crystal & symmetry & functional & result \\
\hline
trigonal Mn$_{6}$Co$_{5}$Ga & P3m1, No. 156 & DFT-r2SCAN & volume of the unit cell (12 atoms) 143.4 Å³ \\
rhombohedral Ni$_{3}$AlO$_{6}$ & R3, No. 146 & DFT-r2SCAN & volume of the conventional unit cell (hexagonal axes) 265.8 Å³; number of atoms in the cell 30 \\
monoclinic Na$_{2}$CrTcO$_{6}$ & P2$_{1}$/c, No. 14 & r²SCAN+U & conventional cell volume 210.2 Å³; number of formula units Z 2 \\
monoclinic CoPt$_{3}$Ge$_{4}$ & Pm, No. 6 & DFT-PBE & conventional cell volume (Z = 1) 127.2 Å³ \\
trigonal Hf$_{3}$PdPt$_{2}$Sn$_{3}$ & P3m1, No. 156 & r²SCAN+rVV10 & cell volume V (9 atoms) 189.0 Å³ \\
YGa2AlN4 & Cm & DFT-PBE & unit cell volume (Z = 2) 209.0 Å³ \\
rhombohedral V$_{3}$W$_{2}$ & R-3m, No. 166 & SevenNet-l3i5 (machine-learned potential) & unit cell volume (hexagonal axes) 216.8 Å³; number of formula units Z 3 \\
hexagonal Ba$_{2}$CuAu & P6$_{3}$/mmc, No. 194 & DFT-r2SCAN & conventional cell volume (Z = 2) 306.7 Å³ \\
tetragonal HfTiHg & P4/nmm, No. 129 & DFT-HSE06 & volume of the conventional unit cell (Z = 2) 120.1 Å³; volume per atom 20.01 Å³ \\
SrInAlGe2 & P3m1 & DFT-r2SCAN & cell volume (Z = 1) 125.1 Å³; volume per atom 25.02 Å³ \\
rhombohedral Mg$_{2}$Zn$_{3}$Se$_{4}$Te & R3m, No. 160 & DFT-PBEsol & unit cell volume (hexagonal axes) 750.2 Å³; number of formula units Z 3 \\
cubic Mo$_{3}$Rh & Pm-3n, No. 223 & DFT-r2SCAN & unit cell volume 121.7 Å³; number of formula units Z 2 \\
GaAl2As3 & P3m1 & PBE+D3 & volume of the unit cell 140.1 Å³; number of atoms in the cell 6; volume per atom 23.35 Å³ \\
monoclinic ordered Mg$_{0.6}$Cd$_{0.2}$Hg$_{0.2}$S$_{0.2}$Se$_{0.8}$ & Pm, No. 6 & MACE-MPA-0 (machine-learned potential) & volume of the conventional unit cell (20 atoms) 553.8 Å³; volume per atom 27.69 Å³ \\
trigonal PdTeSe & P3m1, No. 156 & rev-vdW-DF2 & conventional cell volume 68.66 Å³; number of atoms in the cell 3 \\
Na2TaNbO6 & P4/m & DFT (LDA) & unit cell volume 115.2 Å³; number of atoms in the cell 10 \\
monoclinic Tb$_{3}$HfS$_{6}$ & P2$_{1}$/m, No. 11 & r²SCAN+rVV10 & unit cell volume 405.4 Å³; number of atoms in the cell 20; volume per atom 20.27 Å³ \\
orthorhombic Lu$_{5}$BiS$_{4}$ & Immm, No. 71 & PET-OMAD-S (machine-learned potential) & unit cell volume (20 atoms) 420.4 Å³; volume per atom 21.02 Å³ \\
AgZnTaO4 & I-4 & MS-B86bl & cell volume V (14 atoms) 241.9 Å³ \\
monoclinic NiPtBi$_{3}$ & P2$_{1}$/m, No. 11 & DFT-PBEsol & unit-cell volume 228.3 Å³; number of formula units Z 2 \\
orthorhombic Ca$_{3}$GeO$_{4}$Cl$_{2}$ & Pnma, No. 62 & DFT-r2SCAN & unit cell volume 688.0 Å³; number of formula units Z 4 \\
matlockite-type CaHBr & - & PBE+D3 & unit cell volume 117.6 Å³; number of atoms in the cell 6 \\
hexagonal YZnSn & P6$_{3}$/mmc, No. 194 & DFT-PBEsol & unit cell volume (Z = 4) 266.9 Å³ \\
tetragonal Cs$_{2}$SnBr$_{5}$Cl & I4mm, No. 107 & DFT-PBEsol & volume of the conventional unit cell (18 atoms) 620.2 Å³ \\